DFT results

compound; space group; functional; remark; result
CaCd3Se2Te2; P3m1; PET-MAD-S 1.6+D3(BJ) (machine-learned potential); without LO-TO splitting; highest optical phonon frequency at Γ 238 cm-1
iron-zirconium-gallium-phosphorus glass (65 at.% Fe, 8 at.% Zr, 6 at.% Ga and 21 at.% P); -; DFT (r2SCAN); a learned potential made the glass; "density (d) 6.994 g/cm3; E_form -0.242 eV/atom"
Ag2CuInSe4; I-42m; DFT (r2SCAN); -; "CIE L* 60; a* -1; colour coordinate b* -4; CIELAB chroma C* 4"
Ca4BiSbS; I4mm; r²SCAN+rVV10 shifted to the HSE06 gap; -; "computed E_onset − Eg 0.36 eV; photon energy at which the direct absorption coefficient reaches 10 μm⁻¹ 2.01 eV; α_direct at λ = 589 nm 13 per μm; η_max of an ideal 0.5 μm thick solar cell (direct transitions only) 21.4 %"